Computed values

Sn2NaRbO3 (space group R32, No. 155); r2SCAN+rVV10; density 4.64 g/cm³; cohesive energy 4.09 eV/atom
Cu3K3Sb2 (space group R-3m, No. 166); DFT-r2SCAN; net magnetic moment 0.00 μB/atom